First-principles data

alpha-divanadium pentoxide (Pmmn, No. 59) by r²SCAN+D3(BJ)-ATM -> unit cell volume (14 atoms) 175.0 Å³, volume per atom 12.50 Å³
AlAsO4 (I-4) by CHGNet 0.3.0 (machine-learned potential) -> unit-cell volume 203.5 Å³, number of formula units Z 2
ZrSe (Cmcm, No. 63) by SevenNet-0 (machine-learned potential) -> unit cell volume (Z = 4) 164.4 Å³
CuLi2Sb (F-43m, No. 216) by DFT-LDA -> conventional cell volume 234.8 Å³, number of atoms in the cell 16
Pt4SnSi3S4 (P1) by OFR2 -> volume of the unit cell 203.7 Å³, number of formula units Z 1, volume per atom 16.97 Å³
TaZr (P4/nmm, No. 129) by EAM (force field) -> volume of the unit cell (4 atoms) 80.85 Å³, volume per atom 20.21 Å³
NaPF6 (sodium hexafluorophosphate) (Fm-3m, No. 225) by DFT-LDA -> unit cell volume (Z = 4) 444.1 Å³
Cu3Ba2O4Cl2 (I4/mmm, No. 139) by GGA-PBEsol -> unit-cell volume 420.3 Å³, number of formula units Z 2
InZn4Pt6Na (I4/mmm, No. 139) by r²SCAN -> unit cell volume 360.5 Å³, number of atoms in the cell 24, volume per atom 15.02 Å³
PtRhB (Fdd2, No. 43) by r²SCAN -> volume of the conventional unit cell 587.5 Å³, number of atoms in the cell 48
Hf2LaKO6 (I-42m, No. 121) by r²SCAN+D3(BJ) -> unit cell volume (20 atoms) 270.5 Å³, volume per atom 13.53 Å³
2H-carborundum (P63mc, No. 186) by GGA-PBEsol -> unit cell volume 41.34 Å³, number of formula units Z 2
dhcp palladium by GFN1-xTB (tight binding) -> volume of the conventional unit cell 63.37 Å³, number of atoms in the cell 4, volume per atom 15.84 Å³
TlAgTe (F-43m) by GGA-PBEsol -> cell volume 331.8 Å³, number of formula units Z 4
HfRbCsBr6 (P-31c, No. 163) by r²SCAN+rVV10 -> conventional cell volume (Z = 2) 736.0 Å³
SnGeSe4 (Cmmm, No. 65) by GGA-PBE -> cell volume V 321.0 Å³, number of formula units Z 2
Ru10CrHf5B4 (P4/m, No. 83) by GGA-PBE -> unit cell volume 272.6 Å³, number of formula units Z 1
WCuPN4 (I-4, No. 82) by GGA-PBE -> volume of the unit cell (14 atoms) 176.3 Å³
FeCuF6 (P21/c, No. 14) by r²SCAN+U -> volume of the conventional unit cell (Z = 2) 189.4 Å³
GaSbS2 (P2/c, No. 13) by PET-OMat-S (machine-learned potential) -> unit-cell volume 179.5 Å³, number of formula units Z 2, volume per atom 22.44 Å³
W2TaGe3Si3 (Cm, No. 8) by GGA-PBEsol -> unit cell volume (Z = 2) 260.1 Å³
alpha-quartz germanium(IV) oxide (P3221, No. 154) by r²SCAN -> conventional cell volume 122.3 Å³, number of formula units Z 3
CsH3IF3 (R3, No. 146) by GGA-PBE -> volume of the conventional unit cell (hexagonal axes) 629.8 Å³, number of formula units Z 3
TiTe2 (titanium(IV) telluride) (Pa-3, No. 205) by MACE-MPA-0 (machine-learned potential) -> unit cell volume 324.5 Å³, number of atoms in the cell 12, volume per atom 27.04 Å³